DFT results

Task: estimate the MS1 result for ordered Mg0.5Zn0.5SiN2 in I-4, No. 82.
Answer: cell volume (16 atoms) 167.2 Å³

Task: estimate the r2SCAN+U result for GaCoO3 in R-3, No. 148.
Answer: volume of the conventional unit cell (hexagonal axes) 272.7 Å³ and number of atoms in the cell 30

Task: estimate the HSE result for Cs3SbTe3 in R3m, No. 160.
Answer: volume of the conventional unit cell (hexagonal axes) 1035 Å³, number of atoms in the cell 21 and volume per atom 49.31 Å³

Q: What does HSE give for CrPtO4 in I41md, No. 109?
A: The cell volume (Z = 4) is 240.0 Å³ and the volume per atom is 10.00 Å³.

Task: estimate the DFT-LDA result for ZnHgS2 in P63mc, No. 186.
Answer: unit-cell volume 175.6 Å³ and number of formula units Z 2

Q: What does SevenNet-0 (machine-learned potential) give for Y6GeTe3Se2 in C2/m?
A: The volume of the conventional unit cell is 647.2 Å³ and the number of formula units Z is 2.

Task: estimate the SevenNet-0 (machine-learned potential) result for ReCaF6 in R-3m, No. 166.
Answer: volume of the unit cell (hexagonal axes, 24 atoms) 319.7 Å³

Task: estimate the r2SCAN+rVV10 result for LaBO3 in Pnma.
Answer: volume of the conventional unit cell 244.4 Å³ and number of atoms in the cell 20

Task: estimate the r2SCAN+rVV10 result for Cs2TeSe3 in P213.
Answer: unit-cell volume 850.3 Å³ and number of atoms in the cell 24

Q: What does r²SCAN give for PtNi in Pmma, No. 51?
A: The volume of the conventional unit cell (Z = 2) is 52.64 Å³.

Q: What does GGA-PBEsol give for SrBaF2 in R-3m, No. 166?
A: The unit cell volume (hexagonal axes) is 329.5 Å³ and the number of formula units Z is 3.

Q: What does PET-OMAD-S (machine-learned potential) give for SnGe2SeTe2 in P3m1, No. 156?
A: The volume of the unit cell (6 atoms) is 157.6 Å³.

Q: What does GGA-PBEsol give for Fe5Nb4Sc in P4/mmm, No. 123?
A: The unit cell volume (Z = 1) is 139.6 Å³.

Q: What does GGA-PBEsol give for Zn3SO2 in Cmc21, No. 36?
A: The unit cell volume is 334.1 Å³ and the number of formula units Z is 4.

Task: estimate the r2SCAN+rVV10 result for RbCuO in I4/mmm.
Answer: unit cell volume 509.5 Å³ and number of formula units Z 8

Task: estimate the PET-OMAD-S (machine-learned potential) result for Al4In2CdLa in P4/mmm, No. 123.
Answer: unit cell volume 183.6 Å³ and number of atoms in the cell 8